Calculated properties

Sm3TmO6 [R-3] by the study of doping limits (r2SCAN+rVV10, against HSE06's band edges) -> EC − EF at the n-type doping limit 0.14 eV, p-type pinning level E_pin − E_VBM 0.47 eV
Zn2AlO2N [Cmc21] by the study of doping limits (r2SCAN, against HSE06's band edges) -> EC − EF at the n-type doping limit 0.30 eV, p-type pinning level E_pin − E_VBM 1.92 eV